DFT results

We ran r2SCAN meta-GGA on the (20-1) surface of CaAl4O7 in C2/c (ending in Al over 2 O) and found that its filled surface-state level above Ev is 1.25 eV, its depth of empty surface states below the conduction band minimum is 0.12 eV and its direction-averaged surface stress (tensile positive) is 0.8 N/m.
When the (010) face of triclinic NaAu(CN₃S₂)₂·3H₂O in #2 (H termination above H and O) is calculated with r2SCAN+rVV10, the filled surface-state level above Ev is 0.19 eV and the direction-averaged surface stress (tensile positive) is -0.1 N/m.
When the (100) surface of BiCo2BP2O10 in P21/m (ending in B (out of BO2) over 2 O, 2 O (out of BO2) and O) is calculated with r2SCAN+U, the filled surface-state level above Ev is 0.20 eV, the depth of empty surface states below the conduction band minimum is 0.47 eV and the direction-averaged surface stress (tensile positive) is 0.9 N/m.
We ran r2SCAN+U on the (10-2) surface of CaMnF5 in C2/c (ending in F over CaMnF3) and found that its filled surface-state level above Ev is 0.26 eV and its direction-averaged surface stress (tensile positive) is 0.3 N/m.
We ran r2SCAN+rVV10 on the (010) face of orthorhombic ZnCaBaP₂ in #36 (Ba termination above P) and found that its filled surface-state level above Ev is 0.12 eV and its direction-averaged surface stress (tensile positive) is 0.7 N/m.
We ran r2SCAN meta-GGA on the (110) face of monoclinic ZrBaGeO₅ in #15 (O termination above Ba) and found that its filled surface-state level above Ev is 1.15 eV and its direction-averaged surface stress (tensile positive) is 2.6 N/m.
We ran r2SCAN+rVV10 on the (112) surface of Ba4P2O in I4/mmm (ending in half a plane of O over P) and found that its filled surface-state level above Ev is 0.12 eV and its direction-averaged surface stress (tensile positive) is 0.2 N/m.
When the (010) face of 2-MnP₄ in #2 (P termination above P and Mn) is calculated with r2SCAN meta-GGA, the filled surface-state level above Ev is 0.11 eV, the depth of empty surface states below the conduction band minimum is 0.25 eV and the direction-averaged surface stress (tensile positive) is 1.0 N/m.
We ran r2SCAN+rVV10 on the (110) surface of cubic BaCl2 in Fm-3m (ending in half a plane of BaCl2 over BaCl2) and found that its filled surface-state level above Ev is 0.18 eV and its direction-averaged surface stress (tensile positive) is 0.4 N/m.
We ran r2SCAN meta-GGA on the (11-20) face of rhombohedral CuHPO₄ in #148 (O termination above PO, O and H) and found that its filled surface-state level above Ev is 0.61 eV, its depth of empty surface states below the conduction band minimum is 0.31 eV and its direction-averaged surface stress (tensile positive) is 0.2 N/m.
We ran r2SCAN meta-GGA on the (103) face of layered perovskite Ti₃La₂Li₂O₁₀ (half a layer of TiO termination above O) and found that its filled surface-state level above Ev is 0.88 eV, its depth of empty surface states below the conduction band minimum is 0.21 eV and its direction-averaged surface stress (tensile positive) is 1.1 N/m.
When the (100) surface of Al2Ge2O7 in P21/c (ending in O over Al) is calculated with r2SCAN meta-GGA, the filled surface-state level above Ev is 0.30 eV and the direction-averaged surface stress (tensile positive) is 1.8 N/m.
When the (101) surface of NdSF in P4/nmm (ending in S over F) is calculated with r2SCAN meta-GGA (remark: 4f levels left out), the filled surface-state level above Ev is 0.27 eV and the direction-averaged surface stress (tensile positive) is 2.3 N/m.